First-principles data

YLa<sub>2</sub>O<sub>2</sub> in I4/mmm by r2SCAN meta-GGA → cell volume V (10 atoms) 293.7 Å³